crystal	space group	functional	remark	result
cubic PbCsI$_3$	Pm-3m, #221	PBEsol	-	unit cell volume 242.8 Å³; number of formula units Z 1
orthorhombic GaLaCaO$_4$	Pnma, #62	r2SCAN	-	unit cell volume (Z = 4) 432.9 Å³
MnFeCo3Ni3	R-3m	MEAM (force field)	-	unit cell volume (hexagonal axes, 24 atoms) 269.9 Å³; volume per atom 11.24 Å³
orthorhombic Sn$_8$AuSb	C222, #21	PBEsol	-	unit cell volume 545.9 Å³; number of formula units Z 2; volume per atom 27.30 Å³
orthorhombic NiPtSi$_2$	Pmc2$_1$, #26	PBEsol	-	unit cell volume (Z = 2) 106.6 Å³
BiTiO3	Pm-3m	PBEsol	-	unit cell volume (5 atoms) 60.46 Å³
monoclinic Ni$_4$Pt$_3$CoSi$_8$	Pm, #6	PET-OMat-S (machine-learned potential)	-	unit cell volume 213.8 Å³; number of formula units Z 1
rhombohedral In$_4$Se$_3$S	R3m, #160	r2SCAN+D4	-	unit cell volume (hexagonal axes) 696.2 Å³; number of formula units Z 3
Sb2WO6	Aea2	PET-OMat-S (machine-learned potential)	doubtful: it relaxed to a cell whose proportions differ from the given one's by over 8%	unit cell volume (36 atoms) 520.3 Å³
hexagonal ZrNbS$_2$Te$_2$	P-6m2, #187	optB88-vdW	-	unit cell volume 147.4 Å³; number of atoms in the cell 6
orthorhombic HfLi$_2$O$_3$	Cmmm, #65	HSE06	-	unit cell volume 126.9 Å³; number of formula units Z 2
YbPt2B	P6222	r2SCAN	-	unit cell volume (12 atoms) 192.7 Å³
IrPdGe2Si2	R-3m	PBEsol	-	unit cell volume (hexagonal axes) 296.7 Å³; number of formula units Z 3
Ge2Sn2STe3	Pmmm	PBEsol	-	unit cell volume 212.2 Å³; number of formula units Z 1
hexagonal SnCaLi	P-6m2, #187	r2SCAN	-	unit cell volume (Z = 3) 225.1 Å³; volume per atom 25.01 Å³
hexagonal AlTaN$_2$	P-6, #174	PBEsol	-	unit cell volume (Z = 3) 125.8 Å³